Calculated properties

At the RPA@r²SCAN level, PbPo [F-43m] shows an energy of formation of -0.02 eV/atom.
According to r²SCAN+rVV10, Br4CrCs2Hg2 [#139] has a volume of 33.1 Å³/atom.
According to LDA, MnTe8Ti [#89] has an energy of formation of -0.14 eV/atom.
At the r2SCAN level, BaLaZn2 [P4/mmm] shows a quadrupole coupling size (La) of 38.3 MHz, a highest NQR line (La) of 8.22 MHz, a field gradient Vzz (Zn) of -1.14 ×10²¹ V/m², a field gradient's asymmetry (Zn) of 0.00, a quadrupole coupling size (Zn) of 3.36 MHz and a highest NQR line (Zn) of 1.01 MHz.
At the r2SCAN level, Co6MgP4 [#187] shows an electrons per atom (filled shells, Co 3d) of 8.0, a band centre from the Fermi level (filled shells, Co 3d) of -2.34 eV, an electrons per atom (filled shells, P 3p) of 3.8 and a band centre from the Fermi level (filled shells, P 3p) of -5.56 eV.
According to r2SCAN, C3Ca4Ir2NPt2 [#69] has a density of states within about 0.4 eV of the Fermi level of 0.362 states/eV per atom.
At the optB88-vdW level, GeHf4Si2Zn [#187] shows a density of states within about 0.2 eV of the Fermi level of 0.563 states/eV per atom.
According to r²SCAN+rVV10, Cl6NaSbTl2 [#14] has an energy of formation of -1.36 eV/atom.